{"compound": "potassium strontium mercury phosphide KSrHgP", "space_group": "F4̄3m", "method": "r2SCAN+D3(BJ)", "cell volume V (16 atoms) [Å³]": 443.3}
{"compound": "niobium gallium carbide Nb₂GaC", "space_group": "R3m", "method": "vdW-DF2", "conventional cell volume (hexagonal axes, Z = 3) [Å³]": 185.4}
{"compound": "Zr-Cd compound Zr₃Cd", "space_group": "P6₃/mmc", "method": "r2SCAN", "conventional cell volume [Å³]": 178.1, "number of formula units Z": 2, "volume per atom [Å³]": 22.26}
{"compound": "AlAgClBr₃", "space_group": "P1", "method": "PBEsol", "volume of the unit cell [Å³]": 185.0, "number of formula units Z": 1}
{"compound": "Al₃Se₃S", "space_group": "R3̄m", "method": "SevenNet-0 (machine-learned potential)", "conventional cell volume (hexagonal axes, Z = 6) [Å³]": 881.7}
{"compound": "perovskite ZnKF₃", "space_group": "Pm3̄m", "method": "r2SCAN0", "unit-cell volume [Å³]": 65.20, "number of formula units Z": 1}
{"compound": "zirconium molybdenum sulfide ZrMoS₄", "space_group": "P6̄m2", "method": "LDA", "unit-cell volume (6 atoms) [Å³]": 112.3}
{"compound": "Sr2HoBiO6", "space_group": "P21/c", "method": "PBEsol", "volume of the conventional unit cell [Å³]": 291.8, "number of atoms in the cell": 20}